Simulation summary

When C on O's site in As2O5 (space group P212121) (site 4a at 0.21 0.22 0.25) is calculated with r²SCAN with HSE06 band edges (remark: further charges may be stable), the emission width at 300 K (hole capture at charge -2) is 0.58 eV.
When Rh on In's site in ZnInGaO4 (space group R3m) is calculated with hybrid DFT (HSE06), the emission width at 300 K (electron capture at charge +1) is 0.56 eV.
When B<sub>N</sub> in β-silicon nitride (site 2c at 1/3 2/3 0.25) is calculated with DD-RSH-CAM, the emission width at 300 K (hole capture at charge -1) is 0.68 eV.
When H<sub>i</sub> in spinel zinc rhodium oxide is calculated with r²SCAN with HSE06 band edges, the emission width at 300 K (hole capture at charge 0) is 0.42 eV.